{"formula": "Ag2 Ba2 Sn1", "sg": "C2/c", "xc": "r2SCAN", "interband ε2 at 0.5 eV": 41, "interband ε2 at 0.75 eV": 37, "interband ε2 at 1 eV": 29, "interband ε2 at 1.25 eV": 27, "interband ε2 at 1.5 eV": 24, "interband ε2 at 2 eV": 16}
{"formula": "Ag1 In1 Mg2 Te4", "sg": "I-42m", "xc": "r2SCAN+rVV10", "shear modulus μ [GPa]": 13.0, "E-modulus [GPa]": 35.3, "Poisson ratio": 0.36, "ρ_calc [g/cm³]": 4.86, "bulk modulus under hydrostatic loading [GPa]": 41.0, "Ranganathan–Ostoja-Starzewski anisotropy index": 0.97}